DFT results

LaAg2Al2 (I4/mmm); LAK; cell volume V: 225.8 Å³; number of formula units Z: 2
CsK2Rb2F5 (C2/m); r²SCAN; cell volume V: 437.0 Å³; number of atoms in the cell: 20
LiAgAu2Br8 (P-1); SevenNet-0+D3(BJ) (machine-learned potential); cell volume V: 314.3 Å³; number of atoms in the cell: 12
RhVOF4 (Cc); r2SCAN+U; cell volume V: 316.1 Å³; number of atoms in the cell: 28
Pb2InVO6 (Pmm2); rev-vdW-DF2; cell volume V (Z = 1): 147.1 Å³
In4NAs3 (P3m1); HSE06; cell volume V (Z = 1): 199.9 Å³
Mg2ZrSnO6 (Fm-3m); GGA-PBE; cell volume V: 544.8 Å³; number of atoms in the cell: 40
CsRbPdSe2 (Imm2); PET-OMat-S (machine-learned potential); cell volume V: 321.3 Å³; number of atoms in the cell: 10; volume per atom: 32.13 Å³
Cs2ScAgC6 (Amm2); GGA-PBEsol; cell volume V (20 atoms): 473.2 Å³; volume per atom: 23.66 Å³
YNi2B2C (I4/mmm); r²SCAN; cell volume V: 128.9 Å³; number of atoms in the cell: 12
Sr2HfZrO6 (Fm-3m); GGA-PBE; cell volume V (40 atoms): 575.0 Å³
SiSe2F5 (C2/m); rVV10; cell volume V (Z = 2): 258.2 Å³